Task: estimate the HSE06+D3(BJ) result for Hf2TaSe6 in C2/m.
Answer: density of states within about 0.2 eV of the Fermi energy 0.226 states/eV per atom

Task: estimate the r2SCAN shifted to the HSE06 gap + SOC result for ordered Mg0.25Cd0.75Te in P-43m.
Answer: static index of refraction (electronic only) 2.53, electronic contribution to the dielectric constant 6.42, refractive index at 589 nm 2.85, photon energy at which the direct absorption coefficient reaches 1 μm⁻¹ 1.80 eV, theoretical E_onset − E_g 0.06 eV and photon energy at which the direct absorption coefficient reaches 10 μm⁻¹ 3.00 eV

Q: What does r2SCAN give for the 119Sn Mössbauer effect in Ni3SnS4 in C2?
A: The tin isomer shift referenced to SnO2 or CaSnO3 is 2.00 mm/s, the quadrupole splitting ΔE_Q of Sn is -0.10 mm/s, the electric field gradient V_zz at Sn is 1.06 ×10²¹ V/m² and the η_Q(Sn) is 0.94.

Q: What does r2SCAN give for Rh2NiSi in Fm-3m?
A: The CIE 1976 lightness is 79, the CIE 1976 a* coordinate is -1, the CIELAB b* is 1 and the C* (CIELAB color) is 2.

Task: estimate the HSE06+D3 result for Ga2AlTe3 in C2/m.
Answer: HSE06 lattice thermal conductivity in the a direction at 300 K from the phonon BTE 2.35 W/(m·K), b-axis lattice thermal conductivity at 300 K (HSE06, phonon BTE) 8.43 W/(m·K), c-axis lattice thermal conductivity at 300 K from the Boltzmann transport equation with HSE06 2.73 W/(m·K), 4ph share of the total scattering rate of heat-carrying phonons at 300 K (HSE06 phonon BTE) 9.4 %, lattice thermal conductivity along the most conductive direction at 300 K from the Boltzmann transport equation with HSE06 8.43 W/(m·K) and phonon mean free path at 50% cumulative lattice thermal conductivity at 300 K (BTE, HSE06) 43.9 nm

In experiments on unstrained AgAlS2 (chalcopyrite, I-42d), the refractive index is 2.3.
Q: What does HSE06+BSE give for AgAlS2 in Pna21 (+3% uniaxial strain along [001])?
A: The index of refraction n at a wavelength of 589 nm accounting for electron-hole attraction is 2.532.

Task: estimate the r2SCAN with HSE06 band edges result for the Cl_S defect in Sr3B2S6 in C2/c (site 8f at 0.22 0.31 0.78).
Answer: emission linewidth at 300 K for hole capture by the 0 charge state 0.63 eV

Q: What does rVV10 give for WMo2NbSe8 in P3m1?
A: The formation energy per atom is -0.60 eV atom⁻¹.

Q: What does r2SCAN+U give for fairfieldite (Ca2Mn(PO4)2·2H2O) (at 600 K)?
A: The phonon frequency below which 50% of the heat is carried is 76 cm^-1 and the phonon frequency below which 90% of the heat is carried is 236 cm^-1.

Task: estimate the r2SCAN and r2SCAN+rVV10 result for CdInAsS in R3m.
Answer: frequency of the highest polar LO mode 314 cm^-1

Q: What does r2SCAN give for Y2MgZn4 in C2/m (remark: metallic, and in good metals electrons carry most of the heat)?
A: The B/G ratio is 1.75, the longitudinal speed of sound is 4.68 km s⁻¹, the shear-wave speed c_s is 2.66 km s⁻¹, the Debye-averaged speed of sound is 2.96 km s⁻¹, the T_Debye is 325 K and the amorphous limit of the lattice thermal conductivity is 0.76 W/(m·K).

Q: What does r2SCAN give for HfSn3O8 in P-4m2?
A: The lowest optical-branch frequency at the BZ center (negative for an imaginary mode) is 46.33 cm^-1, the average electronic part of the relative permittivity is 3.788, the zero-frequency electronic refractive index (directional average) is 1.946 and the birefringence n_∥ − n_⊥ relative to the optic axis is 0.025.

Q: What does r2SCAN+rVV10 give for TaOBr2Cl in C2/m (at 300 K)?
A: The κ_L along a in a single 100 nm grain is 0.46 W/(m·K), the b-axis lattice thermal conductivity of a single 100 nm grain is 6.2 W/(m·K) and the κ_L along c in a single 100 nm grain is 0.39 W/(m·K).

Task: estimate the r2SCAN+U+rVV10 result for K2CuMnBr6 in I4/m.
Answer: effective density of states in the valence band at 300 K 2.2e+19 cm⁻³, energy separation to the next valence band of the same spin 0.82 eV and energy offset to the valence-band maximum of the other spin channel 0.73 eV

Task: estimate the r2SCAN+U result for ZnMnO3 in Pnma.
Answer: distance to the convex hull 95 meV/atom and ρ_calc 6.07 g cm⁻³

Q: What does r2SCAN+rVV10 give for BaSrRhP in Amm2?
A: The solar absorptivity of the opaque material is 57 %, the visible light transmission (VLT) through a 10 nm film is 27 %, the hyperbolic window width is 0.00 eV and the average interband ε₂ between 800 and 2500 nm is 6.9.